DFT results

| Compound | Symmetry | System | Functional | Remark | Substitution energy [eV] |
|---|---|---|---|---|---|
| ordered SnS<sub>1.75</sub>Se<sub>0.25</sub> | R3m, no. 160 | Sb<sub>Sn</sub> (next to 6 S), 1 in 8 | DFT (PBE) | - | 0.97 |
| TaMoN | P4/nmm | C substituting for N, 1 in 8 | LAK | doubtful: it includes the strain energy of another functional's geometry | 0.95 |
| GeSi<sub>2</sub>N<sub>4</sub> | Imma, no. 74 | Bi<sub>Ge</sub>, 1 in 4 | DFT (r2SCAN) | doubtful: it includes the strain energy of another functional's geometry | 6.69 |
| NbSiC<sub>2</sub> | R3m, no. 160 | In<sub>Si</sub>, 1 in 7 | DFT (PBEsol) | - | 1.49 |
| potassium tetrafluoroiodate(III) (KIF<sub>4</sub>) | Fmmm, no. 69 | S<sub>I</sub>, 1 in 4 | DFT (r2SCAN) | - | 0.95 |
| Pb7S5Te2 | P-1 | Sb substituting for Pb (next to 5 S and 1 Te), 1 in 14 | DFT (PBEsol) | - | 1.13 |
| W3MoO12 | P4 | Ta substituting for W (site 1 of 3), 1 in 6 | DFT-LDA | doubtful: it includes the strain energy of another functional's geometry | -0.34 |
| orthorhombic CoTe2 | Pnnm | Zn substituting for Co, 1 in 8 | DFT-LDA | doubtful: it includes the strain energy of another functional's geometry | 0.43 |
| In<sub>2</sub>GaSb<sub>3</sub> | P3m1, no. 156 | Sn<sub>Ga</sub>, 1 in 4 | DFT (PBEsol) | - | 0.54 |
| Ga2Al3As4Sb | Cm | Zn substituting for Ga (next to 1 As and 3 Sb), 1 in 6 | PET-MAD-S 1.6+D3(BJ) (machine-learned potential) | - | 0.43 |
| ordered W<sub>0.5</sub>Mo<sub>0.5</sub>S<sub>1.5</sub>Se<sub>0.5</sub> | P3m1, no. 156 | Fe<sub>Mo</sub>, 1 in 4 | DFT-LDA | doubtful: it includes the strain energy of another functional's geometry | 2.90 |
| HfTi<sub>2</sub>TaSi<sub>8</sub> | Pm, no. 6 | vanadium substituting for Ti (site 2 of 2), 1 in 4 | optB88-vdW | doubtful: it includes the strain energy of another functional's geometry | 1.13 |
| YSc<sub>2</sub>N<sub>3</sub> | C2/m, no. 12 | Al<sub>Sc</sub>, 1 in 10 | DFT (PBEsol) | - | 2.59 |
| ordered PtS<sub>0.4</sub>Se<sub>1.6</sub> | P-3m1, no. 164 | Bi<sub>Se</sub> (site 2 of 4), 1 in 32 | rev-vdW-DF2 | doubtful: it includes the strain energy of another functional's geometry | 0.68 |
| InGa3Se4 | P3m1 | Pb substituting for Ga (site 3 of 3), 1 in 12 | PBE+D3(BJ) | - | 1.56 |
| ordered Cd<sub>0.75</sub>Hg<sub>0.25</sub>Se<sub>0.25</sub>Te<sub>0.75</sub> | R3m, no. 160 | P<sub>Se</sub>, 1 in 4 | DFT (PBEsol) | doubtful: it includes the strain energy of another functional's geometry | 1.58 |